Simulation summary

the titanium manganese ruthenium silicide TiMnRuSi in F-43m, #216 was studied in r2SCAN meta-GGA, where its per-atom electron population of the occupied Si(3p) states equals 3.0 and its occupied Si 3p band centre relative to E_F equals -4.46 eV.